DFT results

crystal  space group  functional  result
rhombohedral Nb₄SiSe₈  R3m  r2SCAN  1D u_rms(Nb) at 298 K 0.076 angstrom; 1D u_rms(Si) at 298 K 0.079 angstrom; 1D u_rms(Se) at 298 K 0.084 angstrom
tetragonal MnSrGe  P4/nmm  r²SCAN+rVV10  1D u_rms(Sr) at 298 K 0.095 angstrom; 1D u_rms(Mn) at 298 K 0.093 angstrom; 1D u_rms(Ge) at 298 K 0.089 angstrom
orthorhombic FeNbAs  Pnma  r2SCAN  1D u_rms(Nb) at 298 K 0.073 angstrom; 1D u_rms(Fe) at 298 K 0.080 angstrom; 1D u_rms(As) at 298 K 0.071 angstrom
monoclinic ZnTeO₄  P2/c  r2SCAN  1D u_rms(Zn) at 298 K 0.083 angstrom; 1D u_rms(Te) at 298 K 0.057 angstrom; 1D u_rms(O) at 298 K 0.077 angstrom
tetragonal TiCu₂Rb₂S₄  P4₂/mcm  r2SCAN  1D u_rms(Rb) at 298 K 0.137 angstrom; 1D u_rms(Cu) at 298 K 0.121 angstrom; 1D u_rms(Ti) at 298 K 0.087 angstrom; 1D u_rms(S) at 298 K 0.105 angstrom
orthorhombic ordered Mg₀.₂₅Cd₀.₇₅O  Cmmm  r2SCAN  1D u_rms(Mg) at 298 K 0.084 angstrom; 1D u_rms(Cd) at 298 K 0.074 angstrom; 1D u_rms(O) at 298 K 0.086 angstrom
monoclinic GaSO₄F  C2/c  r2SCAN  1D u_rms(Ga) at 298 K 0.072 angstrom; 1D u_rms(S) at 298 K 0.069 angstrom; 1D u_rms(O) at 298 K 0.100 angstrom; 1D u_rms(F) at 298 K 0.099 angstrom
cubic IrF₃  Fd3̄m  r2SCAN  1D u_rms(Ir) at 298 K 0.078 angstrom; 1D u_rms(F) at 298 K 0.121 angstrom
monoclinic Sc₂S₃  C2/c  r2SCAN  1D u_rms(Sc) at 298 K 0.085 angstrom; 1D u_rms(S) at 298 K 0.087 angstrom
hexagonal VAuS₂  P6₃/mmc  r2SCAN  1D u_rms(Au) at 298 K 0.105 angstrom; 1D u_rms(V) at 298 K 0.066 angstrom; 1D u_rms(S) at 298 K 0.071 angstrom
Tl2PbHfS4  C2/c  r²SCAN+rVV10  1D u_rms(Tl) at 298 K 0.152 angstrom; 1D u_rms(Pb) at 298 K 0.124 angstrom; 1D u_rms(Hf) at 298 K 0.096 angstrom; 1D u_rms(S) at 298 K 0.107 angstrom
B2 CsCl  -  r²SCAN+rVV10  1D u_rms(Cs) at 298 K 0.147 angstrom; 1D u_rms(Cl) at 298 K 0.145 angstrom
Zn2TeSe  I-42d  r²SCAN+rVV10  1D u_rms(Zn) at 298 K 0.117 angstrom; 1D u_rms(Te) at 298 K 0.100 angstrom; 1D u_rms(Se) at 298 K 0.099 angstrom
triclinic NaI·2H₂O  P1̄  r²SCAN+rVV10  1D u_rms(Na) at 298 K 0.192 angstrom; 1D u_rms(O) at 298 K 0.200 angstrom; 1D u_rms(H) at 298 K 0.257 angstrom; 1D u_rms(I) at 298 K 0.186 angstrom
orthorhombic Mg₇SiN₆  Ibam  r2SCAN  1D u_rms(Mg) at 298 K 0.077 angstrom; 1D u_rms(Si) at 298 K 0.055 angstrom; 1D u_rms(N) at 298 K 0.073 angstrom
monoclinic Bi₃O₄Cl  C2/c  r2SCAN  1D u_rms(Bi) at 298 K 0.099 angstrom; 1D u_rms(O) at 298 K 0.123 angstrom; 1D u_rms(Cl) at 298 K 0.165 angstrom
double perovskite CrFeBi₂O₆  -  r²SCAN+U  1D u_rms(Bi) at 298 K 0.081 angstrom; 1D u_rms(Fe) at 298 K 0.072 angstrom; 1D u_rms(Cr) at 298 K 0.063 angstrom; 1D u_rms(O) at 298 K 0.085 angstrom
CsWCl6  C2/c  r²SCAN+U+rVV10  1D u_rms(Cs) at 298 K 0.166 angstrom; 1D u_rms(W) at 298 K 0.130 angstrom; 1D u_rms(Cl) at 298 K 0.165 angstrom
rhombohedral CeRbS₂  R3̄m  r²SCAN+rVV10  1D u_rms(Rb) at 298 K 0.126 angstrom; 1D u_rms(Ce) at 298 K 0.087 angstrom; 1D u_rms(S) at 298 K 0.097 angstrom
monoclinic YCN₂F  P2₁/m  r2SCAN  1D u_rms(Y) at 298 K 0.071 angstrom; 1D u_rms(C) at 298 K 0.079 angstrom; 1D u_rms(N) at 298 K 0.089 angstrom; 1D u_rms(F) at 298 K 0.092 angstrom
orthorhombic MgOHF  Pnma  r2SCAN  1D u_rms(Mg) at 298 K 0.079 angstrom; 1D u_rms(O) at 298 K 0.083 angstrom; 1D u_rms(H) at 298 K 0.162 angstrom; 1D u_rms(F) at 298 K 0.093 angstrom
hexagonal Ta₄SrO₁₁  P6₃22  r2SCAN  1D u_rms(Sr) at 298 K 0.075 angstrom; 1D u_rms(Ta) at 298 K 0.066 angstrom; 1D u_rms(O) at 298 K 0.084 angstrom
monoclinic Y₂Te₃  C2/m  r²SCAN+rVV10  1D u_rms(Y) at 298 K 0.103 angstrom; 1D u_rms(Te) at 298 K 0.104 angstrom
rhombohedral NiZnLa₂O₆  R3̄  r²SCAN+U  1D u_rms(La) at 298 K 0.073 angstrom; 1D u_rms(Zn) at 298 K 0.067 angstrom; 1D u_rms(Ni) at 298 K 0.054 angstrom; 1D u_rms(O) at 298 K 0.091 angstrom